Simulation summary

tetragonal CuGa2Te4 (P-42m, #111) by DFT-r2SCAN => density 5.729 g/cm³, mean nearest-neighbor separation 2.592 angstrom, cell parameter a 5.754 angstrom, unit-cell parameter c 6.245 angstrom, minimum distance from Cu to any other atom 2.578 angstrom
orthorhombic Ta6Mn5Co (Immm, #71) by DFT-r2SCAN => DOS at EF 0.26 per eV per atom
hexagonal Nb3Se4 (P6_3/m, #176), migration of the Se vacancy, path: the easiest by r2SCAN on a learned potential's paths => diffusion energy barrier 2.15 eV
hexagonal WMoN4 (P-6m2, #187), temperature: 300 by DFT-r2SCAN => κL along the highest-κ direction at room temperature (r2SCAN, BTE) 148.32 W/m·K, lattice contribution to the thermal conductivity at room temperature (directional average, single isotope per element, r2SCAN + BTE) 172.34 W/m·K, 4ph scattering rate Γ_4ph normalised by the total rate for heat-carrying modes at room temperature (BTE with r2SCAN force constants) 1.0 %, thermal-conductivity-weighted median phonon mean free path at room temperature from r2SCAN BTE calculations 206.5 nm, lattice thermal conductivity along the a axis at room temperature from the Boltzmann transport equation with r2SCAN 148.32 W/m·K, κph(300 K) parallel to b from the Peierls–Boltzmann equation at the r²SCAN level 148.32 W/m·K
orthorhombic Ca2Nb2O7 (Cmc2_1, #36), (110) face, CaO-terminated, with O beneath, from the bulk band edges by DFT-r2SCAN => surface ionization potential 6.33 eV
monoclinic Lu2Si2O7 (P2_1/c, #14) by DFT-r2SCAN => energy offset between the first and second valence bands 0.00 eV
triclinic C26H32N8O6S2 (P-1, #2) by r2SCAN+rVV10 => electron DOS effective mass 12 m₀, CB effective density of states at room temperature 1e+21 per cm³, splitting between the lowest and second-lowest conduction bands 0.01 eV, mh* 25 m₀, density of states effective mass of holes 13 m₀, effective density of states in the valence band at room temperature 1.2e+21 per cm³
orthorhombic NaCdVO4 (Cmcm, #63), (100) face, O-terminated, with NaCdVO2 beneath, from the bulk band edges by DFT-r2SCAN => E_vac − E_CBM 3.27 eV
triclinic Sr2B2S5 (P1, #1) by r2SCAN and r2SCAN+rVV10 (remark: signs depend on the cell's orientation) => Pockels coefficient r42 -0.85 pm/V, Pockels coefficient r11 0.78 pm/V, Pockels coefficient r12 0.45 pm/V, Pockels coefficient r51 -0.26 pm/V, Pockels coefficient r52 0.20 pm/V, Pockels coefficient r61 0.19 pm/V
SrBi2PdO6 (R3) by DFT-r2SCAN => closest Pd–O contact distance 1.97 angstrom, closest Bi–O contact distance 2.35 angstrom, closest Sr–O contact distance 2.35 angstrom
SrLaCuOsO6 (P1) by r2SCAN shifted to the HSE06 gap => computed E_onset − Eg 0.14 eV, threshold energy for direct absorption of 10 per micrometer 2.51 eV, α at 589 nm (direct transitions only) 0.00 per μm, ideal solar cell efficiency for a 0.5 μm thick absorber with direct absorption only 12.2 %
orthorhombic UMo2O8 (Pban, #50) by r2SCAN+U => net spin moment 0.00 Bohr magnetons per atom
orthorhombic V2CrGe6 (C222, #21) by DFT-r2SCAN => computed VBM–CBM gap 0.00 eV
hexagonal La3AuSiS7 (P6_3, #173) by DFT-r2SCAN => average Bader charge of La 1.95 e, average Bader charge of Au 0.00 e, average Bader charge of Si 2.70 e, average Bader charge of S -1.22 e
tetragonal YMg8Ni4 (I4/mmm, #139) by DFT-r2SCAN => formation enthalpy -0.10 eV per atom
pyrochlore Bi2Tc2O7 by r2SCAN+rVV10 => net magnetization per magnetic atom after relaxation of the spin directions 0.00 μ_B
ZrAl2B6 (R-3m) by PET-OMAD-S (machine-learned potential) => Voigt–Reuss–Hill shear modulus 140.5 GPa, polycrystalline Young's modulus (Hill) 340.3 GPa, highest zone-center phonon frequency of the computed cell 930.5 1/cm, E_mix (ref. ZrB2 and AlB2, both P6/mmm) 50.23 meV per atom, Poisson's ratio νH in the Hill approximation 0.211, longitudinal wave speed cL in a polycrystal 9.544 km/s
rhombohedral CaNbO3 (R-3c, #167) by DFT-r2SCAN => formation enthalpy -3.09 eV per atom
Na3LiMn2O6 (C2/m) by r2SCAN+U => energy above the hull (EAH) 0.0 meV per atom, density 4.01 g/cm³
orthorhombic Sr3MgPt3 (Cmcm, #63) by DFT-r2SCAN => real part of the dielectric constant at a wavelength of 633 nm -3.4, imaginary part of the relative permittivity at 633 nm 10
cubic MgTiRhAl (F-43m, #216), mobile electrons by r2SCAN with spin–orbit coupling (remark: The undoped crystal's own electrons and holes change the coefficient by 10 μV/K or more up to 10¹⁸ per cm³ at 600 K and up to 10¹⁹ at 900 K, and the second set's often at heavier doping and lower temperature too. Those values, of which some even have their sign reversed, hang on the gap, and on giving electrons and holes the same relaxation time. HSE06 gives these bands a gap of 1.11 eV) => maximum power factor divided by relaxation time at room temperature 15 ×10¹⁰ W/(m K² s), maximum power factor divided by relaxation time at 600 K 42 ×10¹⁰ W/(m K² s), maximum power factor divided by relaxation time at 900 K 66 ×10¹⁰ W/(m K² s)
rhombohedral Tl2DyGaI6 (R3, #146) by DFT-HSE06 (remark: 4f levels left out) => computed VBM–CBM gap 3.19 eV
YTaB4 (P6/mmm) by DFT-r2SCAN => Fermi-level DOS including spin-orbit effects 0.15 per eV per atom, cohesive energy per atom with spin-orbit coupling (SOC) 6.85 eV per atom
GaOCl (Pmmn) by r2SCAN+rVV10 => exfoliation energy per unit area 14.8 meV Å⁻², exfoliation energy 30 meV per atom, single-layer ionization energy (IE) 8.31 eV, electron affinity of the monolayer 3.52 eV